First-principles data

Calculations on Li2SrSiO4 (P3121) with r²SCAN yield a total spin moment of 0.00 μB/formula unit.
With r²SCAN, we obtain for Pt2Zn (I4/mmm) a total spin moment of 0.00 μB/formula unit.
Calculations on YScMnNiIr (P2/c, #13) with r²SCAN yield a total spin moment of 0.00 μB/formula unit.
Calculations on Cr3Fe3Ge2 (P-6m2, #187) with GGA-PBE (remark: another spin order may be lower) yield a total spin moment of 5.90 μB/formula unit.
With GGA-PBEsol, we obtain for BaCuF4 (P4/mbm, #127) (remark: another spin order may be lower) a total spin moment of 1.00 μB/formula unit.
With GGA-PBEsol, we obtain for BaLa2BeO5 (I4/mcm) a total spin moment of 0.00 μB/formula unit.
With HSE, we obtain for Sr2AgAuO4 (C2/m, #12) a total spin moment of 0.00 μB/formula unit.
Calculations on Al3BO6 (P2_1, #4) with LDA yield a total spin moment of 0.00 μB/formula unit.
Calculations on Mg7Pt2Au2 (I4/mmm, #139) with r²SCAN yield a total spin moment of 0.00 μB/formula unit.
With r2SCAN+D4, we obtain for IrSbTe (P2_13, #198) a total spin moment of 0.00 μB/formula unit.
With revTPSS, we obtain for PdNi (R-3m) a total spin moment of 1.08 μB/formula unit.
Calculations on MnFePtNi (Imm2, #44) with GGA-PBEsol yield a total spin moment of 0.00 μB/formula unit.
With r²SCAN, we obtain for Fe3AlGe (R-3m, #166) (remark: other calculations of this phase find no net moment) a total spin moment of 6.75 μB/formula unit.
With r²SCAN, we obtain for K3TeF (Pm-3m, #221) a total spin moment of 0.00 μB/formula unit.
With r2SCAN+rVV10, we obtain for WMoSe4 (Pmma, #51) a total spin moment of 0.00 μB/formula unit.
With r²SCAN, we obtain for SrCa3Sn6Ge2P8 (R-3m, #166) a total spin moment of 0.00 μB/formula unit.
With revTPSS, we obtain for LaRhCu (Pnma, #62) a total spin moment of 0.00 μB/formula unit.
Calculations on Lu2SnC (R-3m, #166) with r²SCAN yield a total spin moment of 0.00 μB/formula unit.
With PBE+U, we obtain for LiCrO2 (C2/m) a total spin moment of 0.00 μB/formula unit.
With r²SCAN, we obtain for Nb2Co4InGa (R-3m, #166) a total spin moment of 4.0 μB/formula unit.
With SOGGA, we obtain for Ca3ZnV2O8 (R-3m, #166) (remark: another spin order may be lower) a total spin moment of 2.00 μB/formula unit.
With GGA-PBEsol, we obtain for ReRuSi2 (Fm-3m, #225) a total spin moment of 0.00 μB/formula unit.
Calculations on PbMo4Re2Se2S6 (P-1, #2) with r²SCAN yield a total spin moment of 0.00 μB/formula unit.
Calculations on Ca3Fe2Si4O14 (C2/c, #15) with r2SCAN+U yield a total spin moment of 0.00 μB/formula unit.
Calculations on Mn2Pd3CuIn2 (R3m) with r²SCAN yield a total spin moment of 8.84 μB/formula unit.
With r²SCAN, we obtain for BiGaO3 (Pcca) a total spin moment of 0.00 μB/formula unit.
With r²SCAN, we obtain for CoFe4Se4 (I4/m, #87) a total spin moment of 0.00 μB/formula unit.
With r²SCAN, we obtain for Y2Ni2GeSi (P-6m2, #187) a total spin moment of 0.46 μB/formula unit.
With r2SCAN+rVV10, we obtain for ZnSi2Bi2 (P21/c) a total spin moment of 0.00 μB/formula unit.
With r²SCAN, we obtain for TaNbVIr3Ge3 (Imm2, #44) a total spin moment of 0.00 μB/formula unit.
With r²SCAN, we obtain for half-Heusler MnPdSb a total spin moment of 4.21 μB/formula unit.
Calculations on RbB5C (Pmc2_1, #26) with r²SCAN yield a total spin moment of 0.00 μB/formula unit.